At the r2SCAN+rVV10 level, the (110) surface of ScAu2 (I4/mmm) shows a surface formation energy of 1.5 J/m2. At the r2SCAN level, O19 Pb4 Rh6(110) surface (I23) shows a surface formation energy of 0.9 J/m2.